Crystal  Symmetry  Functional  Remark  Highest optical phonon frequency at Γ [cm^-1]
Al6 Cu1 Ni1 Pt2  Amm2, #38  PET-OMat-S (machine-learned potential)  without LO-TO splitting  392